Computed values

## Al₅P₄As (space group I-4m2, tetragonal)
PET-OMAD-S (machine-learned potential) results
cell volume V: 418.4 Å³
number of formula units Z: 2
volume per atom: 20.92 Å³

## ScMg₃ (space group Pm-3m, cubic)
PET-MAD-S 1.6 (machine-learned potential) results
cell volume V: 92.79 Å³
number of formula units Z: 1
volume per atom: 23.20 Å³

## Cu₄Y₄K₂S₉ (space group C2/m, monoclinic)
r²SCAN results
cell volume V: 806.4 Å³
number of atoms in the cell: 38

## Bi₂TlRb₂F₁₀ (space group Pmmm, orthorhombic)
r²SCAN results
cell volume V: 516.9 Å³
number of formula units Z: 2
volume per atom: 17.23 Å³

## ordered Ta₀.₅Nb₀.₅W (space group P2/m, monoclinic)
PET-MAD-S 1.6 (machine-learned potential) results
cell volume V (4 atoms): 67.52 Å³

## Co₆Ta₇ (space group R-3m, rhombohedral)
EAM (force field) results
cell volume V (hexagonal axes): 569.2 Å³
number of formula units Z: 3

## PdPo₇O₁₆ (space group C2, monoclinic)
r²SCAN results
cell volume V (Z = 4): 1342 Å³
volume per atom: 13.98 Å³

## PbCdMg₂F₈ (space group I4/mmm, tetragonal)
GGA-PBEsol results
cell volume V (24 atoms): 300.7 Å³

## Ga₂Hf (space group P6/mmm, hexagonal)
HISS results
cell volume V: 51.54 Å³
number of atoms in the cell: 3

## SrAs₂ (space group P2₁/m, monoclinic)
r²SCAN results
cell volume V: 156.2 Å³
number of atoms in the cell: 6

## Si7C (space group Amm2)
Tersoff (force field) results
cell volume V (16 atoms): 271.6 Å³

## InGaSb2 (space group P3m1)
PET-OMat-S (machine-learned potential) results
cell volume V (4 atoms): 133.4 Å³